Computed values

Sr2Ru3O8 in C2/m, (100) surface, ending in Sr over 4 O | DFT (r2SCAN) (remark: The ionisation energy lies outside the usual range, so it may be wrong) | local magnetic moment of the topmost Ru atoms 1.03 Bohr magnetons